Calculated properties

Compound, Symmetry, Case, Theory, Result, experimental value
CeCm₃N₄, "Cmmm, no. 65", -, DFT (r2SCAN), largest spin moment within a sphere 6.50 μB, -
Co₁₇Lu₂, "P6₃/mmc, no. 194", -, DFT (r2SCAN), magnetisation 1.42 T; spin polarisation at Fermi level -65 %, "saturation magnetisation = 1.4 T (Th2Ni17 type, 298 K)"
ZnTeO₄, "P2/c, no. 13", +1.2% isotropic strain within the (010) plane, DFT (r2SCAN), "energy relative to the unstrained cell 2.728 meV/atom; mean in-plane stress, positive in tension 3.241 GPa", -
Ba₂P₂O₇ (barium pyrophosphate), "C2/m, no. 12", -, DFT-PBEsol, electron effective mass 0.50 m_e, -
MnSc₃C₄, "Immm, no. 71", "double counting: fixed, bands: pbesol, kelvin: 600", "PBEsol+DMFT at 600 K with a fixed double counting, paramagnetic", "paramagnet's gap by DMFT 0.0 eV; mass enhancement by DMFT 2.06; electronic heat capacity coefficient γ by DMFT, per formula unit 19.8 mJ/(mol K²); paramagnet's largest lasting local moment along one axis by DMFT 1.17 μB; largest instantaneous local moment along one axis by DMFT 2.22 μB", -
Pd₈NiCr₂, "C2/m, no. 12", -, DFT (r2SCAN), formation energy -0.09 eV/atom, -
Ca₃TeS₂, "P3̄m1, no. 164", -, r2SCAN+rVV10, mean Bader charge (Ca) 1.50 e; mean Bader charge (Te) -1.43 e; mean Bader charge (S) -1.53 e, -
KAlF₄(001) [P4/mbm]/RbAlF₄(001) [P4/mbm], -, -, r2SCAN+rVV10, work of separation 0.807 J/m²; shortest distance across 2.65 Å; interface dipole 0.811 eV, -
LiBaUN3, P21/m, -, r2SCAN shifted to the HSE06 gap, theoretical onset above band gap 0.39 eV; onset of direct absorption at 10 per μm 3.26 eV; direct absorption at 589 nm 0.00 per μm; efficiency of an ideal solar cell 0.5 μm thick by direct absorption 9.3 %, -
PaS₂Cl, "Cmcm, no. 63", -, r2SCAN+rVV10, energy above hull 8 meV/atom; cohesive energy 5.46 eV/atom; density 5.99 g/cm³; formation energy with spin-orbit coupling -1.897 eV/atom, -
TiSnNbO6, P-31c, -, r2SCAN+U, vibrational free energy (50 K) 66 meV/atom; vibrational free energy (100 K) 65 meV/atom; vibrational free energy (200 K) 57 meV/atom; vibrational free energy (298 K) 42 meV/atom; vibrational free energy (600 K) -40 meV/atom; vibrational free energy (1000 K) -204 meV/atom, -
CrS₆F₂, "C2/m, no. 12", -, r2SCAN + spin-orbit coupling, magnetic anisotropy constant 0.41 MJ/m³; magnetic anisotropy energy 0.42 meV per magnetic atom, -
SnScMg₂, "P4/mmm, no. 123", under 4 GPa, DFT (r2SCAN), theoretical band gap 0.00 eV, -
Al₄GaP₂As₃, "I4̄m2, no. 119", +1.5% axial strain along [110] at fixed cross-section, DFT-PBEsol, lowest optical phonon at the zone centre (negative if imaginary) 72.11 cm⁻¹; mean electronic relative permittivity 9.613; long-wavelength refractive index (mean over directions) 3.100, -
Pd₂CoTi, "P4/mmm, no. 123", -, DFT (r2SCAN), density 9.65 g/cm³; energy above competing phases 40 meV/atom; cohesive energy 4.87 eV/atom; states at Fermi level 0.37 per eV per atom, -
SnAg₃Se₂S₂, "C2, no. 5", -, r2SCAN+rVV10, mean Bader basin volume (Ag) 22.2 Å³; mean Bader basin volume (Sn) 20.3 Å³; mean Bader basin volume (Se) 30.3 Å³; mean Bader basin volume (S) 26.2 Å³, -
beta-lithium hexafluorotitanate(III), -, -, r2SCAN+U, other spins edge below the valence band top 4.40 eV; other spins edge above the conduction band bottom 0.68 eV, -
AlHfTi₆, "P6̄m2, no. 187", -, mBEEF, volume 17.4 Å³/atom, -
VMnBiO₅, "P1̄, no. 2", -, r2SCAN+U, shear modulus 33.5 GPa; Young's modulus 84.7 GPa; Poisson ratio 0.26; density 5.97 g/cm³; hydrostatic bulk modulus 55.6 GPa; universal anisotropy index 0.86, -
TaHfS₃Se, -, "substitutional Nb on the Ta site in a sheet, 1 out of 6", HISS, theoretical widest gap near the Fermi level 0.564 eV; theoretical gap between filled and empty levels 0.129 eV, -
AlZn₂LiSe₄, "I4̄2m, no. 121", -, hybrid DFT (HSE06), magnetic moment 0.00 μB/atom, -
CdV2O6, Pbcn, -, DFT (r2SCAN), electron mass (along c) 2.1 m_e; electron mass (along b) 3.1 m_e; electron mass (along a) 9.4 m_e, -
tetragonal ScKRb₂F₆, -, -, DFT (r2SCAN), r2SCAN gap without the coupling 7.55 eV, -
Al₃Ga₄AgLa₂, "P4̄m2, no. 115", -, DFT (r2SCAN), absorption of a small sphere in water (400 to 700 nm) 12 μm²/μm³; absorption of a small sphere in water (700 to 1350 nm) 4.1 μm²/μm³, -